DFT results

a-Si3N4, substitutional Na impurity at the Si site (NaSi)
functional: DFT-HSE06
remark: this method failed its lab check in oxides; a learned potential made the glass
σ of ε(-1/-2) − E_VBM over sites: 0.76 eV
σ of ε(-2/-3) − E_VBM over sites: 0.48 eV
σ of ε(-1/-3) − E_VBM over sites: 0.61 eV